hexagonal yttrium silver silicide YAgSi (space group P-62m), CB electrons
functional: HSE06 + spin-orbit coupling
thermopower S with 1e+18 carriers/cm³ at room temperature: -22 μV K⁻¹
thermopower S with 1e+19 carriers/cm³ at room temperature: -22 μV K⁻¹
thermopower S with 1e+20 carriers/cm³ at room temperature: -24 μV K⁻¹
thermopower S with 1e+21 carriers/cm³ at room temperature: -14 μV K⁻¹

trigonal strontium zinc phosphide SrZn2P2 (space group P-3m1), p-type transport
functional: r²SCAN + spin-orbit coupling
remark: The undoped crystal's own electrons and holes change the coefficient by 10 μV/K or more up to 10¹⁸ per cm³ at 900 K, and the second set's often at heavier doping and lower temperature too. Those values hang on the gap, and on giving electrons and holes the same relaxation time. r2SCAN usually makes a gap too narrow. HSE06 gives these bands a gap of 1.45 eV
thermopower S with 1e+18 carriers/cm³ at room temperature: 449 μV K⁻¹
thermopower S with 1e+19 carriers/cm³ at room temperature: 259 μV K⁻¹
thermopower S with 1e+20 carriers/cm³ at room temperature: 103 μV K⁻¹
thermopower S with 1e+21 carriers/cm³ at room temperature: 35 μV K⁻¹

ZnAl2O4 spinel (space group Fd-3m), holes
functional: HSE06 + spin-orbit coupling
thermopower S with 1e+18 carriers/cm³ at room temperature: 730 μV K⁻¹
thermopower S with 1e+19 carriers/cm³ at room temperature: 531 μV K⁻¹
thermopower S with 1e+20 carriers/cm³ at room temperature: 334 μV K⁻¹
thermopower S with 1e+21 carriers/cm³ at room temperature: 146 μV K⁻¹

beta-TeO2 (space group Pbca), holes
functional: r²SCAN + spin-orbit coupling
thermopower S with 1e+18 carriers/cm³ at room temperature: 514 μV K⁻¹
thermopower S with 1e+19 carriers/cm³ at room temperature: 317 μV K⁻¹
thermopower S with 1e+20 carriers/cm³ at room temperature: 138 μV K⁻¹
thermopower S with 1e+21 carriers/cm³ at room temperature: 35 μV K⁻¹

monoclinic thorium telluride ThTe3 (space group P2_1/m), CB electrons
functional: r²SCAN + spin-orbit coupling
remark: The undoped crystal's own electrons and holes change the coefficient by 10 μV/K or more up to 10¹⁸ per cm³ at 600 K and up to 10¹⁹ at 900 K, and the second set's often at heavier doping and lower temperature too. Those values hang on the gap, and on giving electrons and holes the same relaxation time. r2SCAN usually makes a gap too narrow
thermopower S with 1e+18 carriers/cm³ at room temperature: -558 μV K⁻¹
thermopower S with 1e+19 carriers/cm³ at room temperature: -361 μV K⁻¹
thermopower S with 1e+20 carriers/cm³ at room temperature: -176 μV K⁻¹
thermopower S with 1e+21 carriers/cm³ at room temperature: -47 μV K⁻¹

trigonal silver zinc indium fluoride AgZnInF6 (space group P-31c), CB electrons
functional: HSE06 + spin-orbit coupling
thermopower S with 1e+18 carriers/cm³ at room temperature: -404 μV K⁻¹
thermopower S with 1e+19 carriers/cm³ at room temperature: -212 μV K⁻¹
thermopower S with 1e+20 carriers/cm³ at room temperature: -66 μV K⁻¹

ZnBeS2 (space group Cm), electrons
functional: HSE06 + spin-orbit coupling
thermopower S with 1e+18 carriers/cm³ at room temperature: -468 μV K⁻¹
thermopower S with 1e+19 carriers/cm³ at room temperature: -276 μV K⁻¹
thermopower S with 1e+20 carriers/cm³ at room temperature: -117 μV K⁻¹
thermopower S with 1e+21 carriers/cm³ at room temperature: -30 μV K⁻¹

orthorhombic lanthanum hafnium oxide La2HfO5 (space group Pnma), p-type transport
functional: r²SCAN + spin-orbit coupling
thermopower S with 1e+18 carriers/cm³ at room temperature: 722 μV K⁻¹
thermopower S with 1e+19 carriers/cm³ at room temperature: 524 μV K⁻¹
thermopower S with 1e+20 carriers/cm³ at room temperature: 326 μV K⁻¹
thermopower S with 1e+21 carriers/cm³ at room temperature: 133 μV K⁻¹

rhombohedral barium strontium sulfide BaSrS2 (space group R-3m), CB electrons
functional: HSE06 + spin-orbit coupling
thermopower S with 1e+18 carriers/cm³ at room temperature: -498 μV K⁻¹
thermopower S with 1e+19 carriers/cm³ at room temperature: -302 μV K⁻¹
thermopower S with 1e+20 carriers/cm³ at room temperature: -126 μV K⁻¹
thermopower S with 1e+21 carriers/cm³ at room temperature: -32 μV K⁻¹

cubic K2Sn2O3, CB electrons
functional: r²SCAN + spin-orbit coupling
thermopower S with 1e+18 carriers/cm³ at room temperature: -507 μV K⁻¹
thermopower S with 1e+19 carriers/cm³ at room temperature: -310 μV K⁻¹
thermopower S with 1e+20 carriers/cm³ at room temperature: -132 μV K⁻¹
thermopower S with 1e+21 carriers/cm³ at room temperature: -62 μV K⁻¹

Sm4N2S3 (space group C2/m), electrons
functional: r²SCAN + spin-orbit coupling
thermopower S with 1e+18 carriers/cm³ at room temperature: -579 μV K⁻¹
thermopower S with 1e+19 carriers/cm³ at room temperature: -381 μV K⁻¹
thermopower S with 1e+20 carriers/cm³ at room temperature: -190 μV K⁻¹
thermopower S with 1e+21 carriers/cm³ at room temperature: -31 μV K⁻¹

Sr2Cu2O5 (space group Pbam), electrons
functional: HSE06 + spin-orbit coupling
thermopower S with 1e+18 carriers/cm³ at room temperature: -400 μV K⁻¹
thermopower S with 1e+19 carriers/cm³ at room temperature: -221 μV K⁻¹
thermopower S with 1e+20 carriers/cm³ at room temperature: -104 μV K⁻¹
thermopower S with 1e+21 carriers/cm³ at room temperature: -38 μV K⁻¹